First-principles data

Formula	Space group	Case	Theory	Remark	Result
orthorhombic CaZnSi₂	Cmcm	-	DFT-r2SCAN	-	resistivity times mean free path along worst axis 78.4 ×10⁻¹⁶ Ω m²
monoclinic YAl₃N₄	Cm	N vacancy (V_N), site 2a at 0.57 0 0.27	DFT-HSE06	further charges may be stable	transition level above valence band (0/-1) 3.23 eV; transition level below conduction band (0/-1) 0.51 eV
tetragonal MgInGaTe₄	I4̄	-	DFT-PBEsol	-	hole mass (harmonic mean over directions) 0.244 m_e; shear modulus (Hill average) 15.13 GPa; Young's modulus (Hill average) 38.40 GPa; elastic constant C11 39.67 GPa; elastic constant C12 21.54 GPa
K8BaSe6	I-42m	-	DFT-HSE06	-	calculated band gap 0.00 eV
Sr3Pt3Zn2	Cmcm	-	DFT-r2SCAN	-	states at the Fermi level per eV per atom of its element (Sr 4d) 0.36; states at the Fermi level per eV per atom of its element (Pt 5d) 0.15; states at the Fermi level per eV per atom of its element (Zn 3d) 0.007
monoclinic NiRuP₄	P2/m	-	DFT-r2SCAN	-	mean interband ε2 from 800 to 2500 nm 12
cubic TiAuIn	F4̄3m	-	evGW0@r2SCAN	-	calculated smallest direct gap 1.429 eV
orthorhombic CaLa₄Sb₅	Immm	Mössbauer signal from 121Sb nuclei	r2SCAN+rVV10	-	mean isomer shift against InSb 0.83 mm/s
rhombohedral Zn₃Ga₂Se₆	R3	at 300 K	DFT-r2SCAN	-	median free path (heat carriers) 130 nm; median speed (heat carriers) 2.1 km/s; median lifetime (heat carriers) 58 ps
tetragonal MgHfZn₂	P4/mmm	-	DFT-r2SCAN	-	field gradient Vzz (Mg) -0.10 ×10²¹ V/m²; field gradient's asymmetry (Mg) 0.00; quadrupole coupling size (Mg) 0.472 MHz; highest NQR line (Mg) 0.142 MHz; field gradient Vzz (Hf) 10.8 ×10²¹ V/m²; field gradient's asymmetry (Hf) 0.00
tetragonal ScCuAg	P4/mmm	-	DFT-r2SCAN	-	resistivity times mean free path along worst axis 22.5 ×10⁻¹⁶ Ω m²
tetragonal Cr₅B₃	I4/mcm	+1.12% shear strain between [001] and [100]	PET-MAD-S 1.6 (machine-learned potential)	-	energy relative to the unstrained cell 0.702 meV/atom; shear stress 2.236 GPa